Sc6TcTl2 (P-62m) | r2SCAN | interband ε_2 at 3 eV: 13 | interband ε_2 at 5 eV: 8.2
La2Pd3ZnP4 (P-4m2) | r2SCAN | interband ε_2 at 0.5 eV: 65 | interband ε_2 at 0.75 eV: 39 | interband ε_2 at 1 eV: 25 | interband ε_2 at 1.25 eV: 15 | interband ε_2 at 1.5 eV: 13 | interband ε_2 at 2 eV: 13
YNi3Ga2 (Cmmm) | r2SCAN | interband ε_2 at 3 eV: 9.1 | interband ε_2 at 5 eV: 7.4
BaNiIrGa (R3m) | r2SCAN | interband ε_2 at 3 eV: 9.7 | interband ε_2 at 5 eV: 3.1
ScNi4Al3 (R-3m) | r2SCAN | interband ε_2 at 3 eV: 11 | interband ε_2 at 5 eV: 9.9
Hf4Rh3Cu (I4/mmm) | r2SCAN | interband ε_2 at 3 eV: 7.9 | interband ε_2 at 5 eV: 13
MnPtGa (P-62m) | r2SCAN | interband ε_2 at 0.5 eV: 68 | interband ε_2 at 0.75 eV: 64 | interband ε_2 at 1 eV: 30 | interband ε_2 at 1.25 eV: 18 | interband ε_2 at 1.5 eV: 15 | interband ε_2 at 2 eV: 16
Sc2ZrZn6 (P6/mmm) | r2SCAN | interband ε_2 at 0.5 eV: 55 | interband ε_2 at 0.75 eV: 27 | interband ε_2 at 1 eV: 28 | interband ε_2 at 1.25 eV: 25 | interband ε_2 at 1.5 eV: 19 | interband ε_2 at 2 eV: 12